Computed values

- Tl2AgICl4 [P2/m]: r²SCAN+rVV10 shifted to the HSE06 gap calculated excess of the optical onset over the energy gap 0.22 eV, direct optical absorption coefficient α at λ = 589 nm 0.00 per μm, theoretical maximum power conversion efficiency of a 0.5 μm thick solar cell from direct absorption 8.8 %
- Ac2UAs2N2 [C2/m]: r²SCAN shifted to the HSE06 gap calculated excess of the optical onset over the energy gap 0.38 eV, direct absorption onset at α = 10 μm⁻¹ 1.76 eV, direct optical absorption coefficient α at λ = 589 nm 22 per μm, theoretical maximum power conversion efficiency of a 0.5 μm thick solar cell from direct absorption 21.1 %
- K3AuGe4 [Pmmn]: r²SCAN shifted to the HSE06 gap calculated excess of the optical onset over the energy gap 0.32 eV, direct absorption onset at α = 10 μm⁻¹ 1.58 eV, theoretical maximum power conversion efficiency of a 0.5 μm thick solar cell from direct absorption 23.9 %
- CsAgHfS3 [P21/m]: r²SCAN+rVV10 shifted to the HSE06 gap calculated excess of the optical onset over the energy gap 0.71 eV, direct absorption onset at α = 10 μm⁻¹ 3.31 eV, direct optical absorption coefficient α at λ = 589 nm 0.38 per μm, theoretical maximum power conversion efficiency of a 0.5 μm thick solar cell from direct absorption 12.3 %
- Y2IrO6 [P21/c]: r²SCAN shifted to the HSE06 gap calculated excess of the optical onset over the energy gap 0.13 eV, direct absorption onset at α = 10 μm⁻¹ 2.16 eV, direct optical absorption coefficient α at λ = 589 nm 4.9 per μm, theoretical maximum power conversion efficiency of a 0.5 μm thick solar cell from direct absorption 22.5 %
- Rb3AuH6 [I4/mmm]: r²SCAN shifted to the HSE06 gap calculated excess of the optical onset over the energy gap 1.48 eV, direct absorption onset at α = 10 μm⁻¹ 3.89 eV, direct optical absorption coefficient α at λ = 589 nm 0.00 per μm, theoretical maximum power conversion efficiency of a 0.5 μm thick solar cell from direct absorption 0.2 %
- K2U3N6 [C2/m]: r²SCAN shifted to the HSE06 gap calculated excess of the optical onset over the energy gap 0.08 eV, direct absorption onset at α = 10 μm⁻¹ 2.68 eV, direct optical absorption coefficient α at λ = 589 nm 0.00 per μm, theoretical maximum power conversion efficiency of a 0.5 μm thick solar cell from direct absorption 7.7 %
- C20H11NO2 [C2/c]: r²SCAN+rVV10 shifted to the HSE06 gap calculated excess of the optical onset over the energy gap 0.10 eV, direct absorption onset at α = 10 μm⁻¹ 2.82 eV, direct optical absorption coefficient α at λ = 589 nm 0.00 per μm, theoretical maximum power conversion efficiency of a 0.5 μm thick solar cell from direct absorption 6.4 %
- silver orthogermanate [P-1]: r²SCAN shifted to the HSE06 gap calculated excess of the optical onset over the energy gap 0.49 eV, direct absorption onset at α = 10 μm⁻¹ 2.62 eV, direct optical absorption coefficient α at λ = 589 nm 5.0 per μm, theoretical maximum power conversion efficiency of a 0.5 μm thick solar cell from direct absorption 22.3 %
- Sn4OSe3 [Pmn21]: r²SCAN+rVV10 shifted to the HSE06 gap calculated excess of the optical onset over the energy gap 0.70 eV, direct absorption onset at α = 10 μm⁻¹ 1.72 eV, direct optical absorption coefficient α at λ = 589 nm 23 per μm, theoretical maximum power conversion efficiency of a 0.5 μm thick solar cell from direct absorption 14.1 %
- Cu3SnP7 [P21/m]: r²SCAN shifted to the HSE06 gap calculated excess of the optical onset over the energy gap 0.41 eV, direct absorption onset at α = 10 μm⁻¹ 1.90 eV, direct optical absorption coefficient α at λ = 589 nm 31 per μm, theoretical maximum power conversion efficiency of a 0.5 μm thick solar cell from direct absorption 21.9 %
- dicalcium plumbide [Pnma]: r²SCAN shifted to the HSE06 gap + SOC calculated excess of the optical onset over the energy gap 0.61 eV, direct absorption onset at α = 10 μm⁻¹ 1.24 eV, direct optical absorption coefficient α at λ = 589 nm 68 per μm, theoretical maximum power conversion efficiency of a 0.5 μm thick solar cell from direct absorption 1.9 %
- RbTlSe [P3m1]: r²SCAN+rVV10 shifted to the HSE06 gap calculated excess of the optical onset over the energy gap 0.13 eV, direct absorption onset at α = 10 μm⁻¹ 2.71 eV, direct optical absorption coefficient α at λ = 589 nm 0.00 per μm, theoretical maximum power conversion efficiency of a 0.5 μm thick solar cell from direct absorption 18.4 %
- CuCmOS [P4/nmm]: r²SCAN shifted to the HSE06 gap calculated excess of the optical onset over the energy gap 0.06 eV, direct absorption onset at α = 10 μm⁻¹ 3.29 eV, direct optical absorption coefficient α at λ = 589 nm 0.00 per μm, theoretical maximum power conversion efficiency of a 0.5 μm thick solar cell from direct absorption 9.5 %
- BaMg2MnTe4 [Cmcm]: r²SCAN+rVV10 shifted to the HSE06 gap calculated excess of the optical onset over the energy gap 0.34 eV, direct absorption onset at α = 10 μm⁻¹ 2.60 eV, direct optical absorption coefficient α at λ = 589 nm 0.90 per μm, theoretical maximum power conversion efficiency of a 0.5 μm thick solar cell from direct absorption 18.3 %
- Mn2HfSe6 [C2/m]: r²SCAN+rVV10 shifted to the HSE06 gap calculated excess of the optical onset over the energy gap 0.50 eV, direct absorption onset at α = 10 μm⁻¹ 1.17 eV, direct optical absorption coefficient α at λ = 589 nm 41 per μm, theoretical maximum power conversion efficiency of a 0.5 μm thick solar cell from direct absorption 5.2 %